First-principles data

orthorhombic CoFeMn (Pnma) was studied in r²SCAN, where its volume of the conventional unit cell (Z = 4) equals 147.1 Å³. Within HSE06, La9Al5S21 (R3) is found to have a volume of the unit cell (hexagonal axes) of 4908 Å³ and a number of formula units Z of 6. trigonal AsIn3Sb2 (P3m1) was studied in LDA, where its conventional cell volume (Z = 1) equals 190.1 Å³. Within PBEsol, Cs5K3S2Se2 (Cm) is found to have a volume of the conventional unit cell (24 atoms) of 998.3 Å³. Within SCAN, trigonal BaCu2GeS4 (P3121) is found to have a cell volume V of 517.2 Å³ and a number of atoms in the cell of 24. Within r²SCAN, rhombohedral AlGaHfMgO6 (R3) is found to have a unit-cell volume (hexagonal axes) of 302.5 Å³ and a number of atoms in the cell of 30. Within r²SCAN, rhombohedral AuHP (R-3m) is found to have a cell volume V (hexagonal axes) of 1340 Å³ and a number of formula units Z of 18. monoclinic Mo2TaTi (C2/m) was studied in r²SCAN, where its cell volume V equals 130.3 Å³, its number of formula units Z equals 2 and its volume per atom equals 16.29 Å³. TaSnSe4 (P2/m) was studied in PBE+D3(BJ), where its conventional cell volume equals 145.3 Å³ and its number of atoms in the cell equals 6. NaCl-type yttrium monosulfide was studied in PBEsol, where its unit cell volume equals 162.7 Å³ and its number of atoms in the cell equals 8. Within HSE06, orthorhombic Br3ClNa4 (Amm2) is found to have a unit cell volume of 570.6 Å³ and a number of formula units Z of 2. trigonal cesium antimony chloride (P321) was studied in PBE, where its conventional cell volume (14 atoms) equals 502.0 Å³.